First-principles data

Sn3MnLi2O8 (No. 166)
functional: r²SCAN+U
antiferromagnetic-to-paramagnetic transition temperature: 7.9 K
molecular-field ordering temperature: 12 K
paramagnetic Curie temperature θ_p: -15 K
magnon energy bandwidth: 1.4 meV
spin-wave velocity along the fastest direction: 1.1 km s⁻¹
lowest spin-wave speed c_min: 0.43 km s⁻¹

CrGeS3 (No. 148)
functional: r²SCAN+rVV10
antiferromagnetic-to-paramagnetic transition temperature: 24 K
molecular-field ordering temperature: 39 K
paramagnetic Curie temperature θ_p: -27 K
magnon energy bandwidth: 6.9 meV
spin-wave velocity along the fastest direction: 2.3 km s⁻¹

CrSbS4 (No. 12)
functional: DFT (r2SCAN)
antiferromagnetic-to-paramagnetic transition temperature: 132 K
molecular-field ordering temperature: 251 K
paramagnetic Curie temperature θ_p: -107 K
spin-wave velocity along the fastest direction: 29 km s⁻¹
lowest spin-wave speed c_min: 3.3 km s⁻¹

K2SrCu(NO2)6 (Fmmm)
functional: r²SCAN+U
antiferromagnetic-to-paramagnetic transition temperature: 2.1 K
molecular-field ordering temperature: 5.1 K
paramagnetic Curie temperature θ_p: -5.1 K
magnon energy bandwidth: 2.6 meV
spin-wave velocity along the fastest direction: 2.1 km s⁻¹